MnRu₂Li (Fm3̄m, #225) was studied in GGA-PBEsol (remark: not the ground state), where its second-order elastic constant C12 equals 174.8 GPa, its second-order elastic constant C44 equals 86.92 GPa, its largest local magnetic moment (spin contribution) equals 0.786 μB, its νH equals 0.348, its speed of sound (longitudinal, polycrystalline) equals 5.718 km/s and its S-wave velocity of the polycrystalline material equals 2.762 km/s.